Computed values

TiCaN2 [Pmmn]
functional: r²SCAN
cell volume: 107.4 Å³
number of atoms in the cell: 8
volume per atom: 13.42 Å³

CSi3 [P2/m]
functional: LDA
volume of the conventional unit cell: 106.7 Å³
number of atoms in the cell: 8

Bi8TeSe3O2 [Pm]
functional: rev-vdW-DF2
cell volume V: 404.7 Å³
number of formula units Z: 1
volume per atom: 28.91 Å³

RbICl4 [I4/mcm]
functional: GGA-PBE
cell volume V: 892.6 Å³
number of atoms in the cell: 24

AuIn2Sb3 [Imm2]
functional: PBE+D3
conventional cell volume: 400.3 Å³
number of atoms in the cell: 12

Ca4ZnO5 [I4]
functional: rigid-ion Morse (force field)
cell volume (20 atoms): 256.9 Å³
volume per atom: 12.85 Å³

Ca6GeO8 [Fm-3m]
functional: r²SCANh
cell volume V (Z = 4): 826.2 Å³

Al2CuAgSe2Te2 [C2]
functional: HSE06
unit cell volume: 418.7 Å³
number of atoms in the cell: 16

Tl2SnZn2Te4 [C2/m]
functional: HISS+SOC
unit cell volume: 573.5 Å³
number of formula units Z: 2

Ca4S3Se [P4/mmm]
functional: SCAN+rVV10
volume of the conventional unit cell: 190.0 Å³
number of formula units Z: 1

PdIn [P-3m1]
functional: r²SCAN
unit cell volume: 78.29 Å³
number of atoms in the cell: 4

BiTlS2 [P63/mmc]
functional: r²SCAN+rVV10
unit cell volume: 213.5 Å³
number of atoms in the cell: 8

MoMnBa2O6 [Fm-3m]
functional: r²SCAN
remark: doubtful
unit cell volume: 548.7 Å³
number of atoms in the cell: 40

Ba2CaMnV2F14 [C2/c]
functional: r²SCAN+U
cell volume V (80 atoms): 1112 Å³

WSe3 [P4/ncc]
functional: GFN1-xTB (tight binding)
remark: doubtful: it relaxed to a cell whose proportions differ from the given one's by over 8%
unit cell volume (16 atoms): 414.3 Å³

orthorhombic perovskite TaNaO3 [Pnma]
functional: GGA-PBEsol
cell volume V (Z = 4): 235.7 Å³

BAlPSb [Fmm2]
functional: GGA-PBEsol
unit cell volume (64 atoms): 1213 Å³
volume per atom: 18.95 Å³

Rb2MnFe3F10 [P-1]
functional: PBE+U
unit-cell volume (Z = 1): 271.8 Å³

WTa [Cmmm]
functional: GGA-PBEsol
unit cell volume: 65.98 Å³
number of formula units Z: 2

TlScS2 [P-3m1]
functional: r²SCAN+rVV10
unit cell volume (Z = 1): 92.56 Å³

ZnCaSr2 [P4mm]
functional: SevenNet-0 (machine-learned potential)
cell volume: 156.4 Å³
number of formula units Z: 1

VLiI3 [P6322]
functional: r²SCAN+U+rVV10
unit cell volume (10 atoms): 302.6 Å³

rock-salt NbN
functional: optB88-vdW
cell volume V (Z = 4): 86.72 Å³

Rh5Sc2P2 [P4/mmm]
functional: r²SCAN
unit cell volume: 133.8 Å³
number of formula units Z: 1